Simulation summary

- trigonal FeSb₂O₆ (space group P-31c, No. 163): LDA (remark: doubtful: it includes the strain energy of another functional's geometry) energy relative to the P-31m ordering with 67% unlike pairs -56.42 meV atom⁻¹